Simulation summary

Within r2SCAN, Ru1 Sc2 Y1 (P4/mmm) is found to have a resistivity times mean free path along worst axis of 16.8 ×10⁻¹⁶ Ω m².

Within r2SCAN, In5 La1 Pt1 (P4/mmm) is found to have a resistivity times mean free path along worst axis of 19.8 ×10⁻¹⁶ Ω m².

La3Zn4Al2 (C2/m) was studied in r2SCAN, where its resistivity times mean free path along worst axis equals 32.3 ×10⁻¹⁶ Ω m² and its spin polarisation of current equals 25 %.

Within r2SCAN, ScMnGa5 (P4/mmm) is found to have a resistivity times mean free path along worst axis of 19.3 ×10⁻¹⁶ Ω m².

Within r2SCAN, Ag1 Au3 Sc4 (R-3m) is found to have a resistivity times mean free path along worst axis of 12.7 ×10⁻¹⁶ Ω m².

Within r2SCAN, Ti2FeCoRh2Al2 (P-4m2) is found to have a resistivity times mean free path along worst axis of 40.1 ×10⁻¹⁶ Ω m².

Nb3 Ni6 Ta4 (R-3m) was studied in r2SCAN, where its resistivity times mean free path along worst axis equals 15.0 ×10⁻¹⁶ Ω m².

Al1 La1 Pd2 Zn1 (P4/nmm) was studied in r2SCAN, where its resistivity times mean free path along worst axis equals 24.0 ×10⁻¹⁶ Ω m².

Within r²SCAN+rVV10, Al1 Ni1 Te1 (R3m) is found to have a resistivity times mean free path along worst axis of 69.2 ×10⁻¹⁶ Ω m².

Within r2SCAN, Au4 Mg2 Pd1 Zn1 (P4/mmm) is found to have a resistivity times mean free path along worst axis of 11.1 ×10⁻¹⁶ Ω m².

La4Au (I4/mmm) was studied in r2SCAN, where its resistivity times mean free path along worst axis equals 31.8 ×10⁻¹⁶ Ω m² and its spin polarisation of current equals -13 %.

Pd6 Zn5 Zr1 (Cmmm) was studied in r2SCAN, where its resistivity times mean free path along worst axis equals 39.6 ×10⁻¹⁶ Ω m².

B6 Sc2 Zn1 (Pbam) was studied in r2SCAN, where its resistivity times mean free path along worst axis equals 41.1 ×10⁻¹⁶ Ω m².

Within r2SCAN, Al2 La1 Pd3 (Cmcm) is found to have a resistivity times mean free path along worst axis of 24.8 ×10⁻¹⁶ Ω m².

Within r2SCAN, Cu4 In1 (I4/m) is found to have a resistivity times mean free path along worst axis of 7.40 ×10⁻¹⁶ Ω m².

Within r2SCAN, Be2 Ca1 Ge2 (P4/nmm) is found to have a resistivity times mean free path along worst axis of 127 ×10⁻¹⁶ Ω m².

Within r2SCAN, Ag2 Cu3 Pd6 (R-3m) is found to have a resistivity times mean free path along worst axis of 20.1 ×10⁻¹⁶ Ω m².

Ca2Zn4InGe3 (P-4m2) was studied in r2SCAN, where its resistivity times mean free path along worst axis equals 193 ×10⁻¹⁶ Ω m².

Within r2SCAN, LaMoFe11 (Imm2) is found to have a resistivity times mean free path along worst axis of 30.2 ×10⁻¹⁶ Ω m² and a spin polarisation of current of 21 %.

K1 La4 Te5 (Immm) was studied in r²SCAN+rVV10, where its resistivity times mean free path along worst axis equals 61.7 ×10⁻¹⁶ Ω m².

Hf2NiRh5 (Pbam) was studied in r2SCAN, where its resistivity times mean free path along worst axis equals 12.1 ×10⁻¹⁶ Ω m².

Within r2SCAN, Cu1 La1 Pd1 Y1 (Amm2) is found to have a resistivity times mean free path along worst axis of 21.8 ×10⁻¹⁶ Ω m².

LaRhPdP2 (P4/nmm) was studied in r2SCAN, where its resistivity times mean free path along worst axis equals 40.5 ×10⁻¹⁶ Ω m².

Within r2SCAN, Ga3 La2 Pt1 (Pmm2) is found to have a resistivity times mean free path along worst axis of 26.5 ×10⁻¹⁶ Ω m².